Calculated properties

## bixbyite In2O3 (Ia-3), C on O's site next to Hf on In's site
HSE06 hybrid DFT results
remark: C_O–Hf_In(+7) may not be converged
metastable transition level (+7/+6) above Ev: 1.25 eV
metastable transition level (+7/+6) below Ec: 1.35 eV

## β-gallium(III) oxide (C2/m), sulfur-silicon pair (S_O–Si_Ga)
HSE06 hybrid DFT results
remark: S_O–Si_Ga(+5) has rearranged away from the named sites; S_O–Si_Ga(+5) may not be converged; the host may rearrange around S_O–Si_Ga(+5)
metastable transition level (+5/+4) above Ev: 1.61 eV
metastable transition level (+5/+4) below Ec: 2.58 eV

## baddeleyite-type hafnia, lanthanum-hydrogen pair (La_Hf–H_i)
r2SCAN meta-GGA results
metastable acceptor level (0/-1) above Ev: 4.72 eV
metastable double acceptor level (-1/-2) above Ev: 1.98 eV

## alpha-quartz silica, carbon-nitrogen pair (C_O–N_O)
HSE06 hybrid DFT results
metastable double donor level (+2/+1) above Ev: 0.35 eV
metastable double donor level (+2/+1) below Ec: 7.43 eV

## hexagonal lanthana (P-3m1), nitrogen-hydrogen pair (N_O–H_i)
HSE06 hybrid DFT results
metastable double acceptor level (-1/-2) above Ev: 3.26 eV
metastable double acceptor level (-1/-2) below Ec: 2.05 eV

## cubic Y2O3 (Ia-3), Y vacancy
r2SCAN meta-GGA results
metastable acceptor level (0/-1) above Ev: 1.22 eV
metastable double acceptor level (-1/-2) above Ev: 0.85 eV
metastable triple acceptor level (-2/-3) above Ev: 0.88 eV

## C (Fd-3m), Al on C's site next to Si on C's site
r2SCAN meta-GGA results
metastable double acceptor level (-1/-2) above Ev: 4.39 eV
metastable triple acceptor level (-2/-3) above Ev: 4.71 eV

## hafnon (hafnium silicate), phosphorus-for-silicon substitution (P_Si)
HSE06 hybrid DFT results
remark: some electrons of P_Si(-5) may be the host's own; P_Si(-5) may not be converged
metastable transition level (-4/-5) above Ev: 6.52 eV
metastable transition level (-4/-5) below Ec: 0.72 eV

## θ-aluminum oxide, magnesium-vacancy pair (Mg_Al–V_O)
HSE06 hybrid DFT results
metastable donor level (+1/0) above Ev: 4.00 eV
metastable donor level (+1/0) below Ec: 2.57 eV
metastable acceptor level (0/-1) above Ev: 3.53 eV
metastable acceptor level (0/-1) below Ec: 3.04 eV

## IGZO (InGaZnO4) (P2/m), gallium–oxygen divacancy (V_Ga–V_O), ordered alloy phase
r2SCAN meta-GGA results
remark: the host may rearrange around v_Ga–v_O(+2); a lower state of v_Ga–v_O(+2) may be missing
metastable double donor level (+2/+1) above Ev: -0.43 eV

## monoclinic zirconium dioxide, lanthanum-strontium pair (La_Zr–Sr_Zr)
r2SCAN meta-GGA results
remark: the host may rearrange around La_Zr–Sr_Zr(-1)
metastable double acceptor level (-1/-2) above Ev: 1.33 eV

## gallium nitride (GaN), carbon-tin pair (C_Ga–Sn_Ga)
HSE06 hybrid DFT results
metastable double donor level (+2/+1) above Ev: 2.32 eV
metastable double donor level (+2/+1) below Ec: 0.88 eV
metastable donor level (+1/0) above Ev: 2.02 eV
metastable donor level (+1/0) below Ec: 1.18 eV

## HfZrO4 (Pc), La on Hf's site next to La on Zr's site, an ordered alloy
r2SCAN meta-GGA results
metastable acceptor level (0/-1) above Ev: 0.41 eV
metastable double acceptor level (-1/-2) above Ev: 0.28 eV

## wurtzite AlN (P63mc), Zr on Al's site next to interstitial N
HSE06 hybrid DFT results
metastable acceptor level (0/-1) above Ev: 5.38 eV
metastable acceptor level (0/-1) below Ec: 0.22 eV
metastable double acceptor level (-1/-2) above Ev: 3.35 eV
metastable double acceptor level (-1/-2) below Ec: 2.25 eV

## cadmium telluride (CdTe), indium-vacancy pair (In_Cd–V_Te)
HSE06 hybrid DFT results
metastable triple donor level (+3/+2) above Ev: 0.46 eV
metastable triple donor level (+3/+2) below Ec: 1.05 eV
metastable double donor level (+2/+1) above Ev: 0.26 eV
metastable double donor level (+2/+1) below Ec: 1.26 eV
metastable acceptor level (0/-1) above Ev: 1.17 eV
metastable acceptor level (0/-1) below Ec: 0.35 eV

## h-boron nitride (P63/mmc), hydrogen-hydrogen pair (H_i–H_i)
HSE06 hybrid DFT results
remark: H_i–H_i(+2) is lower with its parts further apart
metastable double donor level (+2/+1) above Ev: 2.06 eV
metastable double donor level (+2/+1) below Ec: 3.49 eV